rev-vdW-DF2 gives NiSi (Immm, orthorhombic) a cell volume V (Z = 4) of 100.3 Å³ and a volume per atom of 12.54 Å³.